Simulation summary

orthorhombic Ba5Sr3 (Pmm2) was studied in r2SCAN meta-GGA, where its occupation n_5p per Ba atom equals 6.0 and its mean energy of the filled barium 5p states measured from the Fermi level equals -14.66 eV.

Within r²SCAN+U, triclinic Mn2Fe3Cr(PO4)6 (P1) is found to have a K/G of 2.77, a longitudinal wave speed cL of 7.57 km s⁻¹, a shear sound velocity of 3.74 km s⁻¹, a mean sound velocity vm of 4.20 km s⁻¹, a Debye temperature of 545 K and a minimum phonon thermal conductivity of 1.6 W/mK.